Simulation summary

| crystal | symmetry | system | functional | binding energy of a single interstitial B atom [eV] | lattice volume expansion due to a single boron interstitial [Å³] | change in total magnetic moment of the cell on adding one B atom [μB] |
|---|---|---|---|---|---|---|
| Mn5GeSi2 | Amm2 | interstitial B | DFT (r2SCAN) | 0.26 | -0.6 | -2.46 |